First-principles data

[OFR2] copper aluminate (CuAl2O4) [Fd-3m, No. 227]: DOS within ~0.4 eV of E_F = 0.449 states/eV per atom, spin polarization near the Fermi level = -83.46 %, maximum atom-resolved spin moment = 0.642 μ_B